orthorhombic CsI<sub>2</sub>Br (Cmc2<sub>1</sub>) by r2SCAN+rVV10 => E<sub>form</sub> -0.99 eV/atom
La2Cu2O5 (Pbam) by r2SCAN => E<sub>form</sub> -2.40 eV/atom
monoclinic GaSn<sub>11</sub> (Cm) by r2SCAN (remark: doubtful: it includes the strain energy of another functional's geometry) => E<sub>form</sub> 0.14 eV/atom
UCo2Si2 (I4/mmm) by r2SCAN => E<sub>form</sub> -0.62 eV/atom
cubic Na<sub>2</sub>MnAlH<sub>6</sub> (Fm-3m) by r2SCAN => E<sub>form</sub> -0.09 eV/atom
Ni<sub>4</sub>NdB (No. 191) by PBE => E<sub>form</sub> -0.42 eV/atom
orthorhombic MgCuAs (Pnma) by r2SCAN => E<sub>form</sub> -0.43 eV/atom
hexagonal ScRh<sub>6</sub>P<sub>4</sub> (P-6m2) by r2SCAN => E<sub>form</sub> -0.94 eV/atom
monoclinic LiBeI<sub>3</sub> (C2/m) by r2SCAN+rVV10 => E<sub>form</sub> -0.91 eV/atom
tetragonal ZrNbC<sub>2</sub> (P4/nmm), 2/2 SL by PBEsol => E<sub>form</sub> -0.77 eV/atom
rhombohedral HoMo<sub>6</sub>S<sub>8</sub> (R-3) by r2SCAN+rVV10 => E<sub>form</sub> -1.07 eV/atom
NiAs-type BaO (P63/mmc) by r2SCAN+rVV10 => E<sub>form</sub> -2.82 eV/atom; vs experimental value: BaO (Fm-3m): formation enthalpy -553.5 kJ/mol
rhombohedral Ca<sub>2</sub>Ni<sub>3</sub>Zn<sub>14</sub> (R-3m) by r2SCAN => E<sub>form</sub> -0.28 eV/atom
hexagonal Ti<sub>5</sub>Pb<sub>3</sub>O (P6<sub>3</sub>/mcm) by r2SCAN => E<sub>form</sub> -0.66 eV/atom
cubic Ca<sub>4</sub>Sb<sub>3</sub> (I-43d) by r2SCAN+rVV10 => E<sub>form</sub> -1.18 eV/atom
monoclinic Rb<sub>2</sub>Tl<sub>3</sub>InCr<sub>6</sub>O<sub>24</sub> (Cm) by r2SCAN+rVV10 => E<sub>form</sub> -1.73 eV/atom
tetragonal Pt<sub>5</sub>CdAs (P4/mmm) by r2SCAN => E<sub>form</sub> -0.30 eV/atom
cubic IrGe<sub>2</sub> (Fm-3m) by r2SCAN => E<sub>form</sub> -0.21 eV/atom
orthorhombic BaAcAgO<sub>3</sub> (Imm2) by r2SCAN => E<sub>form</sub> -2.39 eV/atom
rhombohedral ZnGeN<sub>2</sub> (R-3m) by LDA => E<sub>form</sub> -0.10 eV/atom
orthorhombic AgMo (Cmme) by r2SCAN => E<sub>form</sub> 0.27 eV/atom
rhombohedral La<sub>2</sub>SeF<sub>4</sub> (R-3m) by r2SCAN => E<sub>form</sub> -4.03 eV/atom
monoclinic ordered WSe<sub>1.5</sub>S<sub>0.5</sub> (Cm) by PET-MAD-S 1.6+D3(BJ) (machine-learned potential) => E<sub>form</sub> -0.73 eV/atom
triclinic Mg(OH)<sub>2</sub>·H<sub>2</sub>O (P1) by r2SCAN+rVV10 => E<sub>form</sub> -1.57 eV/atom